Simulation summary

Task: estimate the r2SCAN+rVV10 result for AuAs3Te4 (I4/mmm).
Answer: number of 5d electrons per gold atom in filled states 9.6, EF-referenced center of mass of the occupied Au 5d partial DOS -4.50 eV, number of 4s electrons per arsenic atom in filled states 1.9, EF-referenced center of mass of the occupied As 4s partial DOS -10.87 eV, number of 4p electrons per arsenic atom in filled states 3.3 and EF-referenced center of mass of the occupied As 4p partial DOS -3.69 eV

Task: estimate the r2SCAN+U result for FeMgGe2O6 (C2/c).
Answer: number of 2p electrons per oxygen atom in filled states 5.1 and centre of gravity of the occupied O 2p states with respect to the top of the valence band -4.78 eV

Q: What does DFT-r2SCAN give for KNb3O12Se2 (Pbcm)?
A: The number of 2p electrons per oxygen atom in filled states is 4.8 and the centre of gravity of the occupied O 2p states with respect to the top of the valence band is -2.38 eV.

Q: What does DFT-r2SCAN give for Re3Y2Si5 (P4/mnc)?
A: The number of 4d electrons per yttrium atom in filled states is 2.2, the EF-referenced center of mass of the occupied Y 4d partial DOS is -3.00 eV, the number of 5d electrons per rhenium atom in filled states is 6.3, the EF-referenced center of mass of the occupied Re 5d partial DOS is -2.84 eV, the number of 3p electrons per silicon atom in filled states is 2.8 and the EF-referenced center of mass of the occupied Si 3p partial DOS is -4.11 eV.